Simulation summary

crystal  space group  functional  result
MgBCH  P2/m, No. 10  r²SCAN  unit cell volume (16 atoms) 150.9 Å³
hexagonal CdTe  -  Stillinger-Weber (force field)  unit cell volume (Z = 2) 135.9 Å³
Pt2LiAg3H4  C2  GGA-PBEsol  unit cell volume 221.6 Å³; number of atoms in the cell 20; volume per atom 11.08 Å³
LiHgZn₇GaSe₂S₈  P2₁, No. 4  r²SCAN+rVV10  unit cell volume (40 atoms) 822.8 Å³
LaFeAl₂O₆  P4/mmm, No. 123  MACE-MPA-0 (machine-learned potential)  unit cell volume (10 atoms) 105.6 Å³; volume per atom 10.56 Å³
MnPt₇  I4/mmm, No. 139  r²SCAN  unit cell volume 242.7 Å³; number of formula units Z 2
SrLa₂SnO₆  R3̄, No. 148  SevenNet-l3i5 (machine-learned potential)  unit cell volume (hexagonal axes, Z = 3) 487.1 Å³
Ba2IrCuAl4  Amm2  r²SCAN  unit cell volume 381.7 Å³; number of atoms in the cell 16